| Crystal | Symmetry | Functional | Result |
|---|---|---|---|
| Ba2ZnB2S6 | C2/m | r2SCAN | m*_h,b 0.41 m_e; m_h* (4° from a) 0.87 m_e; hole effective mass at 4° from the c* axis 19 m_e |
| Sm3NiGaS7 | P6_3, #173 | r2SCAN | ab-plane hole mass 2.0 m_e; hole effective mass along c 4.2 m_e |
| gamma-eucryptite (LiAlSiO4) | - | r2SCAN | m_h* (5° from a) 4.5 m_e; hole effective mass at 5° from the c* axis 6.8 m_e; m*_h,b 14 m_e |
| yttrium oxyselenide | I4/mmm, #139 | r2SCAN | ab-plane hole mass 0.45 m_e; hole effective mass along c 3.8 m_e |